rhombohedral AlGaSnI₆ (R3, rhombohedral) was studied in r²SCAN (remark: doubtful: it includes the strain energy of another functional's geometry), where its energy of formation equals -0.78 eV per atom.
trigonal Pt₇Al₃O₆ (P-3m1, trigonal) was studied in r²SCAN, where its energy of formation equals -1.60 eV per atom.
orthorhombic TlYbInTe₃ (Cmcm, orthorhombic) was studied in r2SCAN+rVV10, where its energy of formation equals -0.88 eV per atom.
Within rev-vdW-DF2, rhombohedral HgGa₂S₂ (R-3m, rhombohedral) is found to have an energy of formation of -0.52 eV per atom.